Calculated properties

## ThTi2O6 in C2/c
DFT-r2SCAN results
constant-volume heat capacity at 50 K: 24.3 J/(mol K)
constant-volume heat capacity at 100 K: 64.8 J/(mol K)
constant-volume heat capacity at 200 K: 133.2 J/(mol K)
constant-volume heat capacity at 298 K: 170.1 J/(mol K)
constant-volume heat capacity at 600 K: 207.9 J/(mol K)
constant-volume heat capacity at 1000 K: 217.8 J/(mol K)

## Zr2Zn in I4/mmm
DFT-r2SCAN results
constant-volume heat capacity at 50 K: 27.0 J/(mol K)
constant-volume heat capacity at 100 K: 54.0 J/(mol K)
constant-volume heat capacity at 200 K: 68.7 J/(mol K)
constant-volume heat capacity at 298 K: 72.0 J/(mol K)
constant-volume heat capacity at 600 K: 74.1 J/(mol K)
constant-volume heat capacity at 1000 K: 74.7 J/(mol K)

## CsNi(CN)2Br in I4/mmm
DFT-r2SCAN results
constant-volume heat capacity at 50 K: 51.1 J/(mol K)
constant-volume heat capacity at 100 K: 84.0 J/(mol K)
constant-volume heat capacity at 200 K: 120.4 J/(mol K)
constant-volume heat capacity at 298 K: 137.2 J/(mol K)
constant-volume heat capacity at 600 K: 154.0 J/(mol K)
constant-volume heat capacity at 1000 K: 163.1 J/(mol K)

## SrNi2(PO4)2 in P-1
r2SCAN+U results
constant-volume heat capacity at 50 K: 32 J/(mol K)
constant-volume heat capacity at 100 K: 94 J/(mol K)
constant-volume heat capacity at 200 K: 173 J/(mol K)
constant-volume heat capacity at 298 K: 220 J/(mol K)
constant-volume heat capacity at 600 K: 285 J/(mol K)
constant-volume heat capacity at 1000 K: 308 J/(mol K)

## Mg2Ga2Te2S3 in P-3m1
r2SCAN+rVV10 results
constant-volume heat capacity at 50 K: 61.2 J/(mol K)
constant-volume heat capacity at 100 K: 132.3 J/(mol K)
constant-volume heat capacity at 200 K: 189.9 J/(mol K)
constant-volume heat capacity at 298 K: 207.0 J/(mol K)
constant-volume heat capacity at 600 K: 219.6 J/(mol K)
constant-volume heat capacity at 1000 K: 223.2 J/(mol K)

## K2NiAs2 in Cmcm
r2SCAN+rVV10 results
constant-volume heat capacity at 50 K: 51.0 J/(mol K)
constant-volume heat capacity at 100 K: 90.5 J/(mol K)
constant-volume heat capacity at 200 K: 113.5 J/(mol K)
constant-volume heat capacity at 298 K: 119.5 J/(mol K)
constant-volume heat capacity at 600 K: 123.5 J/(mol K)
constant-volume heat capacity at 1000 K: 124.0 J/(mol K)

## Ag2MnSb2S6 in C2/m
DFT-r2SCAN results
constant-volume heat capacity at 50 K: 97 J/(mol K)
constant-volume heat capacity at 100 K: 186 J/(mol K)
constant-volume heat capacity at 200 K: 245 J/(mol K)
constant-volume heat capacity at 298 K: 261 J/(mol K)
constant-volume heat capacity at 600 K: 271 J/(mol K)
constant-volume heat capacity at 1000 K: 273 J/(mol K)

## Ga4SiO8 in C2/m
DFT-r2SCAN results
constant-volume heat capacity at 50 K: 21 J/(mol K)
constant-volume heat capacity at 100 K: 77 J/(mol K)
constant-volume heat capacity at 200 K: 169 J/(mol K)
constant-volume heat capacity at 298 K: 226 J/(mol K)
constant-volume heat capacity at 600 K: 291 J/(mol K)
constant-volume heat capacity at 1000 K: 312 J/(mol K)

## ordered Cd0.2Zn0.8Se0.8S0.2 in Imm2
DFT-r2SCAN results
constant-volume heat capacity at 50 K: 16.6 J/(mol K)
constant-volume heat capacity at 100 K: 32.6 J/(mol K)
constant-volume heat capacity at 200 K: 44.0 J/(mol K)
constant-volume heat capacity at 298 K: 47.0 J/(mol K)
constant-volume heat capacity at 600 K: 49.2 J/(mol K)
constant-volume heat capacity at 1000 K: 49.6 J/(mol K)

## KSnPS4 in P21/c
DFT-r2SCAN results
constant-volume heat capacity at 50 K: 60.2 J/(mol K)
constant-volume heat capacity at 100 K: 102.2 J/(mol K)
constant-volume heat capacity at 200 K: 140.0 J/(mol K)
constant-volume heat capacity at 298 K: 155.4 J/(mol K)
constant-volume heat capacity at 600 K: 168.7 J/(mol K)
constant-volume heat capacity at 1000 K: 172.2 J/(mol K)

## double perovskite Sr2YOsO6
DFT-r2SCAN results
constant-volume heat capacity at 50 K: 40 J/(mol K)
constant-volume heat capacity at 100 K: 99 J/(mol K)
constant-volume heat capacity at 200 K: 169 J/(mol K)
constant-volume heat capacity at 298 K: 202 J/(mol K)
constant-volume heat capacity at 600 K: 235 J/(mol K)
constant-volume heat capacity at 1000 K: 244 J/(mol K)

## Ba3Mg2Cu2P4 in P-3m1
DFT-r2SCAN results
constant-volume heat capacity at 50 K: 84 J/(mol K)
constant-volume heat capacity at 100 K: 170 J/(mol K)
constant-volume heat capacity at 200 K: 236 J/(mol K)
constant-volume heat capacity at 298 K: 256 J/(mol K)
constant-volume heat capacity at 600 K: 270 J/(mol K)
constant-volume heat capacity at 1000 K: 273 J/(mol K)

## CuNbO3 in P21/c
DFT-r2SCAN results
constant-volume heat capacity at 50 K: 21.0 J/(mol K)
constant-volume heat capacity at 100 K: 47.5 J/(mol K)
constant-volume heat capacity at 200 K: 82.5 J/(mol K)
constant-volume heat capacity at 298 K: 100.0 J/(mol K)
constant-volume heat capacity at 600 K: 117.0 J/(mol K)
constant-volume heat capacity at 1000 K: 122.0 J/(mol K)

## Y3InC in Pm-3m
DFT-r2SCAN results
constant-volume heat capacity at 50 K: 41.0 J/(mol K)
constant-volume heat capacity at 100 K: 77.5 J/(mol K)
constant-volume heat capacity at 200 K: 104.0 J/(mol K)
constant-volume heat capacity at 298 K: 114.0 J/(mol K)
constant-volume heat capacity at 600 K: 121.5 J/(mol K)
constant-volume heat capacity at 1000 K: 123.5 J/(mol K)

## CoPtIrO6 in P-31c
r2SCAN+U results
constant-volume heat capacity at 50 K: 24.3 J/(mol K)
constant-volume heat capacity at 100 K: 64.8 J/(mol K)
constant-volume heat capacity at 200 K: 127.8 J/(mol K)
constant-volume heat capacity at 298 K: 166.5 J/(mol K)
constant-volume heat capacity at 600 K: 206.1 J/(mol K)
constant-volume heat capacity at 1000 K: 217.8 J/(mol K)

## Sc3CoC4 in Immm
DFT-r2SCAN results
constant-volume heat capacity at 50 K: 8.0 J/(mol K)
constant-volume heat capacity at 100 K: 44.0 J/(mol K)
constant-volume heat capacity at 200 K: 108.8 J/(mol K)
constant-volume heat capacity at 298 K: 143.2 J/(mol K)
constant-volume heat capacity at 600 K: 180.8 J/(mol K)
constant-volume heat capacity at 1000 K: 192.0 J/(mol K)

## Ti3P-type Nb3Si in P42/n
DFT-r2SCAN results
constant-volume heat capacity at 50 K: 18.0 J/(mol K)
constant-volume heat capacity at 100 K: 50.8 J/(mol K)
constant-volume heat capacity at 200 K: 80.0 J/(mol K)
constant-volume heat capacity at 298 K: 89.6 J/(mol K)
constant-volume heat capacity at 600 K: 97.2 J/(mol K)
constant-volume heat capacity at 1000 K: 98.8 J/(mol K)

## LiMnO(AsO4) in P-1
r2SCAN+U results
constant-volume heat capacity at 50 K: 12.0 J/(mol K)
constant-volume heat capacity at 100 K: 47.2 J/(mol K)
constant-volume heat capacity at 200 K: 107.2 J/(mol K)
constant-volume heat capacity at 298 K: 140.8 J/(mol K)
constant-volume heat capacity at 600 K: 180.0 J/(mol K)
constant-volume heat capacity at 1000 K: 192.0 J/(mol K)

## Co3O2F4 in P21/c
r2SCAN+U results
constant-volume heat capacity at 50 K: 21.6 J/(mol K)
constant-volume heat capacity at 100 K: 76.5 J/(mol K)
constant-volume heat capacity at 200 K: 150.3 J/(mol K)
constant-volume heat capacity at 298 K: 182.7 J/(mol K)
constant-volume heat capacity at 600 K: 212.4 J/(mol K)
constant-volume heat capacity at 1000 K: 219.6 J/(mol K)

## Ba(BrO3)2·H2O in C2/c
DFT-r2SCAN results
constant-volume heat capacity at 50 K: 67 J/(mol K)
constant-volume heat capacity at 100 K: 120 J/(mol K)
constant-volume heat capacity at 200 K: 179 J/(mol K)
constant-volume heat capacity at 298 K: 212 J/(mol K)
constant-volume heat capacity at 600 K: 256 J/(mol K)
constant-volume heat capacity at 1000 K: 274 J/(mol K)
lab value: heat capacity = 221.3 J/(mol K) for Ba(BrO3)2(H2O) (298 K)

## NiPd2Te2 in Ibam
DFT-r2SCAN results
constant-volume heat capacity at 50 K: 55.0 J/(mol K)
constant-volume heat capacity at 100 K: 95.0 J/(mol K)
constant-volume heat capacity at 200 K: 115.5 J/(mol K)
constant-volume heat capacity at 298 K: 120.5 J/(mol K)
constant-volume heat capacity at 600 K: 123.5 J/(mol K)
constant-volume heat capacity at 1000 K: 124.5 J/(mol K)

## KMoSbO5 in P21/c
DFT-r2SCAN results
constant-volume heat capacity at 50 K: 45.6 J/(mol K)
constant-volume heat capacity at 100 K: 89.6 J/(mol K)
constant-volume heat capacity at 200 K: 133.6 J/(mol K)
constant-volume heat capacity at 298 K: 156.0 J/(mol K)
constant-volume heat capacity at 600 K: 184.0 J/(mol K)
constant-volume heat capacity at 1000 K: 193.6 J/(mol K)

## LaMnOTe2 in C2/m
DFT-r2SCAN results
constant-volume heat capacity at 50 K: 48.5 J/(mol K)
constant-volume heat capacity at 100 K: 84.5 J/(mol K)
constant-volume heat capacity at 200 K: 109.5 J/(mol K)
constant-volume heat capacity at 298 K: 117.0 J/(mol K)
constant-volume heat capacity at 600 K: 122.5 J/(mol K)
constant-volume heat capacity at 1000 K: 124.0 J/(mol K)

## CsTi2Cl7 in P21/m
r2SCAN+U+rVV10 results
constant-volume heat capacity at 50 K: 84 J/(mol K)
constant-volume heat capacity at 100 K: 154 J/(mol K)
constant-volume heat capacity at 200 K: 213 J/(mol K)
constant-volume heat capacity at 298 K: 231 J/(mol K)
constant-volume heat capacity at 600 K: 245 J/(mol K)
constant-volume heat capacity at 1000 K: 248 J/(mol K)